Calculated properties

Crystal  Space group  Method  Remark  Result
Ca2ZrO2Se2  I4/mmm  mBEEF  -  unit cell volume 272.8 Å³; number of formula units Z 2
TaP  Fdd2  DFT-PBE  -  cell volume (Z = 8) 254.0 Å³
Hf5CrN6  C2/m  DFT-HSE06  not the ground state  conventional cell volume (Z = 2) 268.2 Å³; volume per atom 11.17 Å³
KSi2BO6  R3  DFT-r2SCAN  -  volume of the unit cell (hexagonal axes) 766.2 Å³; number of atoms in the cell 60; volume per atom 12.77 Å³
TiWIrCu  Pm  DFT-PBEsol  -  volume of the conventional unit cell (Z = 2) 114.1 Å³
sigma-phase Ta2Al  -  revTPSS  -  unit-cell volume (30 atoms) 500.7 Å³; volume per atom 16.69 Å³
Ge3C2  Imm2  DFT (LDA)  -  unit cell volume (Z = 4) 267.9 Å³
ordered Cs0.5Rb0.5PaSe3  P4/mmm  DFT-r2SCAN  -  cell volume V 334.0 Å³; number of atoms in the cell 10
ZnIn17Al18P36  Pm  r2SCANh  -  conventional cell volume (Z = 1) 1633 Å³
KMgCrF6  Imma  PBE+U  -  unit-cell volume (Z = 4) 555.1 Å³
ordered InGa0.5Al0.5S3  P-6m2  PET-MAD-S 1.6+D3(BJ) (machine-learned potential)  -  volume of the conventional unit cell (10 atoms) 206.3 Å³
TiNbSi4  C2/m  DFT-r2SCAN  -  unit-cell volume 349.5 Å³; number of atoms in the cell 24; volume per atom 14.56 Å³
MgCu2-type NpNi2  -  DFT-r2SCAN  -  unit-cell volume (24 atoms) 357.4 Å³; volume per atom 14.89 Å³
Si  Ia-3  DFT-r2SCAN  -  volume of the unit cell 293.1 Å³; number of atoms in the cell 16
NbHfCN  R3m  CHGNet 0.3.0 (machine-learned potential)  -  unit cell volume (hexagonal axes) 139.9 Å³; number of formula units Z 3
Nb2MoCu  P4/mmm  DFT-PBEsol  -  unit cell volume (4 atoms) 62.08 Å³; volume per atom 15.52 Å³
BeCu2SiS4  Ama2  DFT-r2SCAN  -  unit cell volume (Z = 4) 533.7 Å³
AlB2-type TaB2  -  DFT-PBE  -  unit-cell volume (Z = 1) 27.70 Å³
Ba2Zn3GaSn4  P-4m2  DFT-r2SCAN  -  unit cell volume 260.0 Å³; number of atoms in the cell 10
Cu2ZnTiSe4  I-42m  PET-MAD-S 1.6 (machine-learned potential)  -  cell volume V 351.2 Å³; number of atoms in the cell 16; volume per atom 21.95 Å³
Ta4Mo  R-3m  WC  -  cell volume (hexagonal axes) 257.7 Å³; number of formula units Z 3
InGa2P2Sb  Imm2  r2SCAN+rVV10  -  conventional cell volume 293.1 Å³; number of formula units Z 2; volume per atom 24.42 Å³
Nb4VMo5  P4/mmm  DFT-r2SCAN  -  unit-cell volume (10 atoms) 162.0 Å³; volume per atom 16.20 Å³
ordered TaAs0.5P0.5  Pmm2  DFT-PBE  -  volume of the unit cell (4 atoms) 67.15 Å³